Simulation summary

r2SCAN+rVV10 run on BaLu2Te4 (Pnma), (101) surface finished: E_surf = 0.74 J m-2
r²SCAN run on MgCu2SiS4 (I-42m), temp. 300 K finished: third- to second-order force ratio F3/F2 in percent at classical thermal displacements = 20, Γ_4ph as a percentage of Γ_total for heat-carrying phonons = 14, percentage of lattice thermal conductivity from wave-like tunnelling = 3
r2SCAN+rVV10 run on natroxalate (Na2C2O4) finished: E_form = -1.68 eV per atom; vs experiment: formation enthalpy = -1318 kJ/mol, or -1.7075 eV/atom (298 K)
r²SCAN run on Fe5Ni4 (I4/mmm) finished: max. atomic moment = 2.95 μB, volume magnetization μ0M = 1.94 T, abs(P(EF)) = 58 %, energy of the lowest non-ferromagnetic order relative to the ferromagnetic state = 34 meV per magnetic atom
r²SCAN run on Al3Co2Ba (Cmcm) finished: average volume of barium atoms by Bader partitioning = 25.5 Å^3, average volume of cobalt atoms by Bader partitioning = 22.4 Å^3, average volume of aluminum atoms by Bader partitioning = 13.1 Å^3
r²SCAN run on In2Au2Sr (P4/nmm) finished: DOS near EF (about ±0.2 eV) = 0.444 states/eV per atom
r2SCAN+rVV10 shifted to the HSE06 gap run on C12H8Cl6O2 (P-1) finished: refractive index n at 54° from [100] (λ = 589 nm) = 1.68, refractive index at 589 nm at 30° to the c axis = 1.76, principal refractive index at 589 nm (38° from b) = 1.88
r²SCAN run on Pd7ScTe2 (I4/mmm) finished: partial DOS of Sc 3d states at EF per eV and Sc atom = 0.12, partial DOS of Pd 4d states at EF per eV and Pd atom = 0.41, partial DOS of Te 5s states at EF per eV and Te atom = 0.030, partial DOS of Te 5p states at EF per eV and Te atom = 0.78
r2SCAN+rVV10 run on orthorhombic SrZrO3(001) with an InSb(110) overlayer finished: interfacial work of separation = 0.75 J m-2, smallest cross-interface atomic separation = 2.15 Å, interfacial dipole = 0.83 eV
HSE06 run on Na2ThF6 (P321), (10-10) surface, 10.4 Å film finished: computed band gap = 8.56 eV
r2SCAN+rVV10 run on MnNiCuSe3 (P2_1/m) finished: D(EF) = 0.45 per eV per atom
r2SCAN shifted to the HSE06 gap run on HgSrF4 (P4/mmm) finished: direct absorption edge (α = 1 μm⁻¹) = 5.34 eV, computed blueshift of the absorption onset from the bandgap = 1.05 eV, direct absorption edge (α = 10 μm⁻¹) = 5.65 eV, absorption coefficient at 589 nm from direct transitions = 0.00 per μm, maximum theoretical PV efficiency for a 0.5-micrometer-thick absorber (direct absorption only) = 0.0 %
r2SCAN+rVV10, against HSE06's band edges run on GaAsSe (P3m1), interstitial H finished: donor ionization energy = 0.82 eV, acceptor ionisation energy (EA − EV) = 0.19 eV, min(ET − EV, EC − ET) for the deepest defect level = 0.19 eV, H⁺ interstitial formation energy at the valence band edge = 1.48 eV
r²SCAN run on Zn6CuPd5 (Cmmm) finished: product of resistivity and electron mean free path along the least favourable axis = 14.7 ×10⁻¹⁶ Ω m²
r2SCAN+SOC run on ReEuH9 (P6_3/mmc) finished: orbital moment of Re for c-axis magnetisation = -0.004 μB, mL(Re) with spins along the a direction = -0.004 μB
r²SCAN run on Pb2Zn2KRb3 (Pm), -0.75% biaxial strain parallel to (001) finished: lattice parameter a = 6.855 Å, b-axis length = 6.638 Å, unit-cell parameter c = 7.250 Å, theoretical density = 4.438 g/cm³, average nearest-neighbour interatomic distance = 3.233 Å, minimum first-shell distance around Zn = 2.654 Å